Calculated properties

| compound | symmetry | functional | result |
|---|---|---|---|
| Al17O21N3 | P1 | r2SCAN | wavenumber of the most intense Raman band 220 cm⁻¹; integrated intensity of the strongest Raman line as a percentage of the total 6; absolute Raman efficiency of the dominant peak 2.5 ×10⁻⁹ per cm per sr; Raman scattering efficiency integrated over the whole spectrum 39 ×10⁻⁹ per cm per sr; orientationally averaged clamped-ion permittivity 3.18 |
| Nd2Sn2O7 | Fd-3m | r2SCAN | wavenumber of the most intense Raman band 309 cm⁻¹; orientationally averaged clamped-ion permittivity 4.16 |
| AgCu$_{2}$TaS$_{4}$ | P$\bar{4}$2m, No. 111 | r2SCAN | wavenumber of the most intense Raman band 414 cm⁻¹; integrated intensity of the strongest Raman line as a percentage of the total 38; absolute Raman efficiency of the dominant peak 970 ×10⁻⁹ per cm per sr; Raman scattering efficiency integrated over the whole spectrum 2500 ×10⁻⁹ per cm per sr; orientationally averaged clamped-ion permittivity 5.31 |
| Ag$_{3}$NbSe$_{2}$S$_{2}$ | Cmm2, No. 35 | r2SCAN+rVV10 and r2SCAN | wavenumber of the most intense Raman band 249 cm⁻¹; integrated intensity of the strongest Raman line as a percentage of the total 18; absolute Raman efficiency of the dominant peak 610 ×10⁻⁹ per cm per sr; Raman scattering efficiency integrated over the whole spectrum 3300 ×10⁻⁹ per cm per sr; orientationally averaged clamped-ion permittivity 5.19 |
| potassium calcium carbonate fluoride (KCa(CO$_{3}$)F) | P$\bar{6}$m2, No. 187 | r2SCAN | wavenumber of the most intense Raman band 149 cm⁻¹; integrated intensity of the strongest Raman line as a percentage of the total 62; absolute Raman efficiency of the dominant peak 66 ×10⁻⁹ per cm per sr; Raman scattering efficiency integrated over the whole spectrum 110 ×10⁻⁹ per cm per sr; orientationally averaged clamped-ion permittivity 2.33 |